Calculated properties

| compound | space group | system | theory | result |
|---|---|---|---|---|
| intermetallic LaYCo2Bi4 | P4mm | 1/1 SL | PBEsol+DMFT | electronic heat capacity coefficient γ 53.008 mJ/(mol K²) |
| intermetallic Co2TaIn | Fm-3m | - | r²SCAN | energy above hull 0.0 meV/atom; cohesive energy 5.10 eV/atom; states at Fermi level 0.19 per eV per atom; unenhanced Sommerfeld coefficient 1.84 mJ/(mol K²); density 11.97 g/cm³; formation energy with spin-orbit coupling -0.145 eV/atom |
| intermetallic RuCo6Ag3 | P3m1 | uniaxial strain ε = +1.2% along [1-100] | PBEsol+DMFT | electronic heat capacity coefficient γ 127.1 mJ/(mol K²) |
| TiTaN3 | C2/m | - | PET-MAD, harmonic, at constant volume, on a structure that the potential relaxed and DFT didn't | harmonic heat capacity at 298 K by a learned potential 89.5 J/(mol K) |